Simulation summary

## tetragonal Ba3FeSbO7 [I4mm, #107]
r2SCAN+U results
conventional cell volume (Z = 2): 362.6 Å³
volume per atom: 15.11 Å³

## tetragonal Ta4GaB [P4/mcc, #124]
r2SCAN meta-GGA results
volume of the conventional unit cell (Z = 2): 181.9 Å³
volume per atom: 15.16 Å³